First-principles data

crystal & symmetry & functional & formation energy from the elements [eV/atom] \\
\hline
trigonal ordered Cd$_{0.5}$Hg$_{0.5}$S & P3m1 & rev-vdW-DF2 & -0.48 \\